Simulation summary

Calculations on CuMoO4 (space group C2/c) with TPSS yield a magnetization M of 0.17 μB per atom.
Calculations on tetragonal barium peroxide with DFT (r2SCAN) yield a magnetization M of 0.00 μB per atom.
With DFT (r2SCAN), we obtain for monoclinic chromium tantalate (space group No. 13) a magnetization M of 0.00 μB per atom.
Calculations on Y8Si (space group P-1) with DFT (r2SCAN) (remark: the magnetic order is undecided) yield a magnetization M of 0.34 μB per atom.
Calculations on orthorhombic CsHgPuS₃ (space group No. 63) with r²SCAN+rVV10 yield a magnetization M of 0.83 μB per atom.
Calculations on rhombohedral Ho₃CrO₆ (space group No. 148) with DFT (r2SCAN) (remark: 4f moments left out; the magnetic order is undecided) yield a magnetization M of 0.00 μB per atom.
With DFT (PBEsol), we obtain for orthorhombic VMnCoNi (space group No. 47) (remark: doubtful) a magnetization M of 0.39 μB per atom.
Calculations on a (101̄0)-oriented film of Mn₂AlO₆ (≈8-Å-thick layer with the outermost Mn substituted by Cr, indices in the ordered crystal's lattice basis) with DFT (r2SCAN) (remark: doubtful) yield a magnetization M of 0.22 μB per atom.
Calculations on a cubic VCrMnGe(110) slab (space group No. 216) (6.1 Å thick film) with DFT (r2SCAN) (remark: doubtful) yield a magnetization M of 0.98 μB per atom.
Calculations on MgNiF5 (space group P21/c) with r²SCAN+U yield a magnetization M of 0.00 μB per atom.
Calculations on Li2EuGeS4 (space group I-42m) with DFT (PBEsol) yield a magnetization M of 0.88 μB per atom.
Calculations on orthorhombic Si₂Te (space group No. 59) with r²SCAN+rVV10 yield a magnetization M of 0.00 μB per atom.
With DFT (r2SCAN), we obtain for cubic barium indium niobate (space group No. 225) a magnetization M of 0.00 μB per atom.
With DFT (r2SCAN), we obtain for orthorhombic YbZn₃O₄ (space group No. 65) a magnetization M of 0.04 μB per atom.
With r²SCAN+U, we obtain for orthorhombic BaCrO₃ (space group No. 20) a magnetization M of 0.00 μB per atom.
With DFT (r2SCAN), we obtain for cubic Ti₃MoN₄ (space group No. 221) a magnetization M of 0.00 μB per atom.